First-principles data

Formula & Symmetry & Theory & Vibrational free energy (50 K) [meV/atom] & Vibrational free energy (100 K) [meV/atom] & Vibrational free energy (200 K) [meV/atom] & Vibrational free energy (298 K) [meV/atom] & Vibrational free energy (600 K) [meV/atom] & Vibrational free energy (1000 K) [meV/atom] \\
\hline
Mg6SnO8 & Fm-3m & DFT (r2SCAN) & 71 & 70 & 65 & 53 & -20 & -173 \\
SnSe₂O₆ & P2₁/c & DFT (r2SCAN) & 69 & 66 & 55 & 36 & -57 & -234 \\
AlCaLiN₂ & P2₁/c & DFT (r2SCAN) & 78 & 77 & 72 & 61 & -8 & -153 \\
ScYS₃ & Pnma & DFT (r2SCAN) & 39 & 36 & 22 & -3 & -120 & -334 \\
tetragonal spinel Rh₂CuO₄ & - & DFT (r2SCAN) & 67 & 65 & 57 & 41 & -43 & -210 \\
Ni3B & Cmcm & DFT (r2SCAN) & 52 & 50 & 39 & 19 & -81 & -270 \\
RuBiO₄ & C2/c & DFT (r2SCAN) & 62 & 60 & 50 & 31 & -62 & -241 \\
LaZn3As3 & Pnma & DFT (r2SCAN) & 25 & 20 & -4 & -38 & -188 & -446 \\
Th₂PON & P3m1 & DFT (r2SCAN) & 47 & 44 & 31 & 8 & -102 & -305 \\
MoGa₂MnO₆ & C2/c & r2SCAN+U & 68 & 66 & 58 & 42 & -42 & -208 \\
VFeSe₂ & P4̄m2 & r2SCAN+rVV10 & 33 & 30 & 11 & -18 & -148 & -381 \\
double perovskite IrZnLa₂O₆ & - & DFT (r2SCAN) & 54 & 52 & 40 & 19 & -82 & -273 \\
HgSbP & P3m1 & r2SCAN+rVV10 & 21 & 13 & -16 & -57 & -225 & -507 \\
RhSrTeO₆ & P3̄1c & DFT (r2SCAN) & 69 & 67 & 58 & 42 & -44 & -212 \\
GdOBr & P4/nmm & r2SCAN+rVV10 & 41 & 37 & 19 & -9 & -136 & -361 \\
Ta₂FeS₆ & Cm & r2SCAN+rVV10 & 49 & 47 & 36 & 16 & -86 & -279 \\
PrTlTe₂ & R3̄m & r2SCAN+rVV10 & 13 & 3 & -33 & -80 & -271 & -584 \\
Ba3MgSb2O9 & P63/mmc & DFT (r2SCAN) & 58 & 56 & 43 & 23 & -77 & -266 \\
InYSeS & R3m & r2SCAN+rVV10 & 23 & 16 & -10 & -48 & -208 & -480 \\
Nb₃Ba₄O₁₀ & I4/mmm & DFT (r2SCAN) & 54 & 52 & 40 & 20 & -80 & -270 \\
Co₂Nb₃Si & Fd3̄m & DFT (r2SCAN) & 38 & 36 & 21 & -5 & -123 & -339 \\
rock-salt PbTe & - & r2SCAN+rVV10 & 10 & -1 & -40 & -91 & -293 & -620 \\
K4CdAs2 & R-3m & r2SCAN+rVV10 & 18 & 10 & -20 & -62 & -235 & -525 \\
Sr₃B₂N₄ & Pm3̄m & DFT (r2SCAN) & 78 & 75 & 62 & 41 & -60 & -246 \\